First-principles data

When lutetium orthoaluminate (space group P63/mmc) is calculated with r²SCAN, the theoretical density is 7.35 g/cm3 and the cohesive energy per atom is 6.82 eV atom⁻¹. In experiments on LuAlO3 (perovskite, Pnma), the density is 8.3 g/cm³ (single crystal, Ce-activated).
When P2O3S2 (space group C2) is calculated with r2SCAN+rVV10, the theoretical density is 2.19 g/cm3, the energy above the convex hull of competing phases is 16 meV/atom and the cohesive energy per atom is 4.48 eV atom⁻¹.
We ran r²SCAN on spinel MgIn2O4 (space group Fd-3m) and found that its theoretical density is 5.90 g/cm3, its energy above the convex hull of competing phases is 39 meV/atom and its cohesive energy per atom is 4.69 eV atom⁻¹.
We ran r²SCAN on ordered Cs0.6K0.4Au (space group R-3m) and found that its theoretical density is 6.76 g/cm3 and its cohesive energy per atom is 2.40 eV atom⁻¹.
When GdPd6In (space group Fm-3m) is calculated with r²SCAN, the theoretical density is 11.34 g/cm3, the energy above the convex hull of competing phases is 14 meV/atom, the cohesive energy per atom is 4.54 eV atom⁻¹ and the electronic density of states at the Fermi level N(EF) is 0.41 per eV per atom.
When Ba3Ir4Hg4 (space group I-43m) is calculated with r²SCAN, the theoretical density is 11.52 g/cm3, the cohesive energy per atom is 3.58 eV atom⁻¹ and the electronic density of states at the Fermi level N(EF) is 0.20 per eV per atom.
When K2MnCrSe4 (space group I-4) is calculated with GGA-PBE, the theoretical density is 3.46 g/cm3, the energy above the convex hull of competing phases is 101 meV/atom, the cohesive energy per atom is 3.25 eV atom⁻¹ and the electronic density of states at the Fermi level N(EF) is 0.06 per eV per atom.
When Pb2TiTcO6 (space group Amm2) is calculated with r2SCAN+U, the theoretical density is 8.64 g/cm3 and the energy above the convex hull of competing phases is 8 meV/atom.
We ran r2SCAN+D3 on BaHfSe3 (space group Pnma) and found that its theoretical density is 6.65 g/cm3 and its energy above the convex hull of competing phases is -20 meV/atom.
We ran r²SCAN on Li3Ca3AsP2 (space group P-62m) and found that its theoretical density is 2.59 g/cm3, its energy above the convex hull of competing phases is 4 meV/atom and its cohesive energy per atom is 3.50 eV atom⁻¹.
When RuIrZn2 (space group R-3m) is calculated with r²SCAN, the theoretical density is 12.74 g/cm3, the cohesive energy per atom is 4.17 eV atom⁻¹ and the electronic density of states at the Fermi level N(EF) is 0.36 per eV per atom.
When SrAg2Si2 (space group I4/mmm) is calculated with r²SCAN, the theoretical density is 5.91 g/cm3, the energy above the convex hull of competing phases is 8 meV/atom and the electronic density of states at the Fermi level N(EF) is 0.28 per eV per atom. In the lab, it shows a density of 5.94 g/cm³ (ThCr2Si2 type, X-ray density, X-ray diffraction).
When KCa9 (space group P4/mmm) is calculated with r²SCAN, the theoretical density is 1.46 g/cm3, the cohesive energy per atom is 1.92 eV atom⁻¹ and the electronic density of states at the Fermi level N(EF) is 1.172 per eV per atom.
When Rb2Li3InO4 (space group Ibam) is calculated with r²SCAN, the theoretical density is 4.15 g/cm3, the energy above the convex hull of competing phases is 33 meV/atom and the cohesive energy per atom is 3.74 eV atom⁻¹.
We ran r²SCAN on alpha-elemental tin (space group Fd-3m) (-2% biaxial strain in the (001) plane) and found that its theoretical density is 5.689 g/cm3, its mean nearest-neighbour (NN) spacing is 2.824 Å, its smallest first-neighbour distance of tin is 2.824 Å, its d_max from Sn to its first coordination shell is 2.824 Å and its out-of-plane strain normal to (001) is 1.868 %. Experiment gives unstrained Sn (grey tin, Fd-3m) a density of 5.75 g/cm³ (293 K).
We ran r²SCAN on pyrite-type ruthenium ditelluride and found that its theoretical density is 8.85 g/cm3 and its cohesive energy per atom is 4.00 eV atom⁻¹. Experiment gives it a density of 9.066 g/cm³ (pyrite).
When ScBeGe (space group P63/mmc) is calculated with r²SCAN, the theoretical density is 4.50 g/cm3, the cohesive energy per atom is 4.55 eV atom⁻¹ and the electronic density of states at the Fermi level N(EF) is 0.42 per eV per atom.
When YbAuSb (space group F-43m) is calculated with r²SCAN, the theoretical density is 10.70 g/cm3, the cohesive energy per atom is 3.59 eV atom⁻¹ and the electronic density of states at the Fermi level N(EF) is 0.16 per eV per atom.
When RuBe2Si (space group Fm-3m) is calculated with r²SCAN, the theoretical density is 5.92 g/cm3, the cohesive energy per atom is 4.66 eV atom⁻¹ and the electronic density of states at the Fermi level N(EF) is 0.50 per eV per atom.
We ran r²SCAN on GdPd2Pt2 (space group Cmmm) and found that its theoretical density is 14.86 g/cm3, its cohesive energy per atom is 5.48 eV atom⁻¹ and its electronic density of states at the Fermi level N(EF) is 0.63 per eV per atom.
When CsBF4 (space group I41/amd) is calculated with r2SCAN+rVV10, the theoretical density is 3.71 g/cm3, the energy above the convex hull of competing phases is -231 meV/atom and the cohesive energy per atom is 5.07 eV atom⁻¹. As measured, CsBF4 (barite type, Pnma) has a density of 3.305 g/cm³.
When grumiplucite (Bi2HgS4) is calculated with r2SCAN+rVV10, the theoretical density is 6.99 g/cm3, the energy above the convex hull of competing phases is -11 meV/atom and the cohesive energy per atom is 3.00 eV atom⁻¹. Experimentally, it has a density of 7.02 g/cm³ (grumiplucite, calculated from X-ray cell).
When Ac7B2N9 (space group P3) is calculated with r²SCAN, the theoretical density is 8.90 g/cm3, the energy above the convex hull of competing phases is 46 meV/atom and the cohesive energy per atom is 5.81 eV atom⁻¹.
When RuP4 (space group C2/m) is calculated with r²SCAN, the theoretical density is 4.67 g/cm3, the energy above the convex hull of competing phases is 29 meV/atom, the cohesive energy per atom is 4.47 eV atom⁻¹ and the electronic density of states at the Fermi level N(EF) is 0.03 per eV per atom. When RuP4 (r (CdP4 type), P21/c) is measured, the density is 4.86 g/cm³ (298 K, X-ray density).